Cd3BeSe4 (P-43m), interstitial H, in the growth that favours it most by r2SCAN+rVV10 with HSE06 band edges => formation energy with Fermi level at valence band top (charge +1) 0.56 eV, formation energy with Fermi level at valence band top (charge -1) 3.53 eV
indium aluminum antimonide (InAlSb<sub>2</sub>) (#122), In vacancy (VIn), in the growth that favours it most by r2SCAN+rVV10 with HSE06 band edges => formation energy with Fermi level at valence band top (charge -2) 3.50 eV, formation energy with Fermi level at valence band top (charge -3) 4.14 eV
Cu2ZnSnS4 (I-4), N on S's site, in the growth that favours it most by r2SCAN with HSE06 band edges => formation energy with Fermi level at valence band top (charge 0) 3.22 eV, formation energy with Fermi level at valence band top (charge -1) 3.29 eV
Cu3SbSe3 (Pnma), Sb on Cu's site, site 4c at 0.21 0.25 0.05, in the growth that favours it most by r2SCAN with HSE06 band edges (remark: further charges may be stable) => formation energy with Fermi level at valence band top (charge +2) 0.62 eV, formation energy with Fermi level at valence band top (charge +1) 1.21 eV, formation energy with Fermi level at valence band top (charge 0) 1.71 eV, formation energy with Fermi level at valence band top (charge -1) 2.70 eV, formation energy with Fermi level at valence band top (charge -2) 3.99 eV, formation energy with Fermi level at valence band top (charge -3) 5.35 eV
TlLuTe2 (R-3m), Te on Tl's site, in the growth that favours it most by r2SCAN+rVV10 with HSE06 band edges => formation energy with Fermi level at valence band top (charge 0) 0.77 eV, formation energy with Fermi level at valence band top (charge -1) 0.78 eV
diamond cubic Si (Fd-3m), Y on Si's site, in the growth that favours it most by r2SCAN with HSE06 band edges => formation energy with Fermi level at valence band top (charge 0) 4.09 eV, formation energy with Fermi level at valence band top (charge -1) 4.85 eV
CdGeAsP (#9), Li on the Cd site (LiCd), in the growth that favours it most by r2SCAN with HSE06 band edges => formation energy with Fermi level at valence band top (charge 0) 0.97 eV, formation energy with Fermi level at valence band top (charge -1) 0.98 eV
C<sub>2</sub>H<sub>9</sub>BKN (#14), H vacancy (VH), site 4e at 0.1 0.54 0.23, in equilibrium with the phases into which the crystal would decompose by r2SCAN+rVV10 with HSE06 band edges (remark: further charges may be stable) => formation energy with Fermi level at valence band top (charge +1) -0.98 eV, formation energy with Fermi level at valence band top (charge 0) 1.45 eV, formation energy with Fermi level at valence band top (charge -1) 5.91 eV
ferroelectric orthorhombic hafnium dioxide, Fe at an interstitial site (Fe<sub>i</sub>), in the growth that favours it most by r2SCAN with HSE06 band edges (remark: further charges may be stable) => formation energy with Fermi level at valence band top (charge -2) 14.68 eV
C<sub>10</sub>H<sub>8</sub>N<sub>6</sub>Se<sub>2</sub>Zn (#64), S on the N site (SN), site 8f at 0 0.1 0.86, in equilibrium with the phases into which the crystal would decompose by r2SCAN+rVV10 with HSE06 band edges => formation energy with Fermi level at valence band top (charge 0) 1.80 eV, formation energy with Fermi level at valence band top (charge -1) 4.12 eV
TbBi<sub>2</sub>O<sub>4</sub>Br (#123), Tb antisite on the Bi site (TbBi), in the growth that favours it most by r2SCAN with HSE06 band edges (remark: further charges may be stable) => formation energy with Fermi level at valence band top (charge 0) 0.15 eV
indium monoxide (#139), O vacancy (VO), in the growth that favours it most by r2SCAN with HSE06 band edges (remark: further charges may be stable) => formation energy with Fermi level at valence band top (charge +2) -1.41 eV, formation energy with Fermi level at valence band top (charge +1) -0.04 eV, formation energy with Fermi level at valence band top (charge 0) 1.31 eV
barium strontium oxide (Ba<sub>3</sub>Sr<sub>4</sub>O<sub>7</sub>) (#71), H at an interstitial site (H<sub>i</sub>), in the growth that favours it most by r2SCAN with HSE06 band edges (remark: further charges may be stable) => formation energy with Fermi level at valence band top (charge +1) -1.18 eV, formation energy with Fermi level at valence band top (charge -1) 4.44 eV
calcium bismuth gallium oxide (Ca<sub>2</sub>BiGaO<sub>6</sub>) (#14), F on the O site (FO), site 4e at 0.26 0.7 0.05, in equilibrium with the phases into which the crystal would decompose by r2SCAN with HSE06 band edges (remark: further charges may be stable) => formation energy with Fermi level at valence band top (charge +1) -1.15 eV
double perovskite Sr<sub>2</sub>ScSbO<sub>6</sub> (#14), Co on the Sc site (CoSc), in the growth that favours it most by r2SCAN with HSE06 band edges (remark: further charges may be stable) => formation energy with Fermi level at valence band top (charge 0) 0.47 eV, formation energy with Fermi level at valence band top (charge -1) 2.76 eV, formation energy with Fermi level at valence band top (charge -2) 7.71 eV
coesite (silicon dioxide), N on the O site (NO), site 8f at 0.21 0.46 0.98, in the growth that favours it most by r2SCAN with HSE06 band edges => formation energy with Fermi level at valence band top (charge 0) 2.53 eV, formation energy with Fermi level at valence band top (charge -1) 6.11 eV
rutile TiO2 (P42/mnm), Zn on Ti's site, in the growth that favours it most by r2SCAN with HSE06 band edges => formation energy with Fermi level at valence band top (charge +1) 3.18 eV, formation energy with Fermi level at valence band top (charge -2) 4.33 eV
calcium diselenite (#61), native Ca interstitial (Ca<sub>i</sub>), in the growth that favours it most by r2SCAN with HSE06 band edges (remark: further charges may be stable) => formation energy with Fermi level at valence band top (charge +2) -0.57 eV, formation energy with Fermi level at valence band top (charge +1) 1.58 eV, formation energy with Fermi level at valence band top (charge 0) 4.16 eV
barium titanium oxide (Ba<sub>4</sub>Ti<sub>3</sub>O<sub>10</sub>) (#42), Ti vacancy (VTi), site 8c at 0 0.14 0.49, in the growth that favours it most by r2SCAN with HSE06 band edges (remark: further charges may be stable) => formation energy with Fermi level at valence band top (charge +2) 2.57 eV, formation energy with Fermi level at valence band top (charge +1) 3.59 eV, formation energy with Fermi level at valence band top (charge 0) 4.43 eV, formation energy with Fermi level at valence band top (charge -1) 6.18 eV, formation energy with Fermi level at valence band top (charge -2) 7.08 eV, formation energy with Fermi level at valence band top (charge -3) 8.19 eV
Ba<sub>3</sub>ThSe<sub>5</sub>S<sub>2</sub> (#44), O on the S site (OS), in the growth that favours it most by r2SCAN+rVV10 with HSE06 band edges (remark: further charges may be stable) => formation energy with Fermi level at valence band top (charge +2) 2.80 eV, formation energy with Fermi level at valence band top (charge +1) 2.21 eV, formation energy with Fermi level at valence band top (charge 0) 2.38 eV
InAl7N8 (Cm), Dy on In's site, in equilibrium with the phases into which the crystal would decompose by r2SCAN with HSE06 band edges => formation energy with Fermi level at valence band top (charge +1) 1.00 eV, formation energy with Fermi level at valence band top (charge 0) 1.60 eV
Se<sub>2</sub>S (#5), As on the S site (AsS), in the growth that favours it most by r2SCAN+rVV10 with HSE06 band edges => formation energy with Fermi level at valence band top (charge +1) 1.33 eV, formation energy with Fermi level at valence band top (charge -1) 1.69 eV
B1 lead(II) telluride, Te antisite on the Pb site (TePb), in the growth that favours it most by r2SCAN+rVV10 with HSE06 band edges (remark: further charges may be stable) => formation energy with Fermi level at valence band top (charge +2) -0.01 eV, formation energy with Fermi level at valence band top (charge +1) 0.48 eV, formation energy with Fermi level at valence band top (charge 0) 1.09 eV, formation energy with Fermi level at valence band top (charge -1) 1.67 eV, formation energy with Fermi level at valence band top (charge -2) 2.19 eV
B3 magnesium sulphide, N on the S site (NS), in the growth that favours it most by r2SCAN with HSE06 band edges (remark: further charges may be stable) => formation energy with Fermi level at valence band top (charge +1) 2.02 eV, formation energy with Fermi level at valence band top (charge 0) 2.55 eV, formation energy with Fermi level at valence band top (charge -1) 3.97 eV